{"compound": "tetragonal PtRh2Ta", "space_group": "P4/mmm", "method": "r2SCAN meta-GGA", "unit cell volume (Z = 1) [Å³]": 59.12, "volume per atom [Å³]": 14.78}
{"compound": "Ca4MnFe3Si10O30", "space_group": "P1", "method": "r²SCAN+U", "unit cell volume (Z = 1) [Å³]": 554.4}
{"compound": "SrPtZn", "space_group": "P63/mmc", "method": "HSE12", "unit cell volume (6 atoms) [Å³]": 143.8}
{"compound": "NaLi2H3", "space_group": "P-3m1", "method": "MACE-MPA-0+D3(BJ) (machine-learned potential)", "unit cell volume (6 atoms) [Å³]": 55.66}
{"compound": "rhombohedral NaPCO", "space_group": "R-3", "method": "DFT-LDA", "unit cell volume (hexagonal axes, Z = 18) [Å³]": 1109, "volume per atom [Å³]": 15.40}
{"compound": "BeSnSb2", "space_group": "I-42d", "method": "PET-OMAD-S (machine-learned potential)", "unit cell volume (Z = 4) [Å³]": 439.4, "volume per atom [Å³]": 27.46}
{"compound": "rhombohedral Ti2B2C", "space_group": "R-3m", "method": "r2SCAN meta-GGA", "unit cell volume (hexagonal axes, 30 atoms) [Å³]": 275.4}
{"compound": "trigonal K5RbP2", "space_group": "P3m1", "method": "r2SCAN meta-GGA", "unit cell volume [Å³]": 286.8, "number of formula units Z": 1}